{"compound": "ZnCrSiO₅", "space_group": "P1̄, No. 2", "method": "r²SCAN+U", "remark": "has imaginary modes; without LO-TO splitting", "top optical phonon [cm⁻¹]": 977}
{"compound": "lithium magnesium platinum sulfide (Li₄MgPtS₄)", "space_group": "P1̄, No. 2", "system": "non-spin-polarized", "method": "HSEsol", "calculated band gap [eV]": 1.95}
{"compound": "titanium gallium oxide (Ti₆Ga₂O)", "space_group": "Fm3̄m, No. 225", "method": "r2SCAN", "calculated least direct gap [eV]": 0.21}
{"compound": "dolomite CaMg(CO3)2", "space_group": "R-3", "system": "Ca vacancy", "method": "r²SCAN with HSE06 band edges", "zero phonon line (electron capture at charge -1) [eV]": 4.45, "relaxation energy (electron capture at charge -1) [eV]": 1.41, "mean phonon energy (electron capture at charge -1) [meV]": 102, "lower bound on the Huang Rhys factor (electron capture at charge -1)": 13.9, "classical barrier to nonradiative capture (electron capture at charge -1) [eV]": 1.63, "emission peak if radiative (electron capture at charge -1) [eV]": 3.03}
{"compound": "RhAsS", "space_group": "Pca2₁, No. 29", "system": "mobile holes (h⁺)", "method": "HSE06+SOC", "highest power factor over relaxation time (300 K) [×10¹⁰ W/(m K² s)]": 27, "highest power factor over relaxation time (600 K) [×10¹⁰ W/(m K² s)]": 61, "highest power factor over relaxation time (900 K) [×10¹⁰ W/(m K² s)]": 94}
{"compound": "SrAgRhF6", "space_group": "P312", "method": "r2SCAN", "bulk modulus [GPa]": 60}
{"compound": "KNaTl2Br8", "space_group": "I-4", "method": "r²SCAN+rVV10", "mean Bader basin volume (K) [Å³]": 20.6, "mean Bader basin volume (Na) [Å³]": 10.6, "mean Bader basin volume (Tl) [Å³]": 22.2, "mean Bader basin volume (Br) [Å³]": 39.2}
{"compound": "Rb₂Zn₃(SeO₃)₄", "space_group": "P2₁/c, No. 14", "method": "r2SCAN", "energy of formation [eV per atom]": -1.33}